{"compound": "Cd2HgSe3", "space_group": "P3m1", "system": "on the lattice of Cd2HgS3", "method": "Stillinger-Weber (force field)", "stiffness matrix element C44 [GPa]": 26.11, "ν_VRH": 0.323, "polycrystalline longitudinal sound velocity [km/s]": 3.876, "aggregate shear-wave velocity VS [km/s]": 1.982, "elastic Debye temperature θD [K]": 226.2}